## Ba2Mn2SbAs3 in Imm2
r2SCAN meta-GGA results
total spin moment: 0.00 μB per formula unit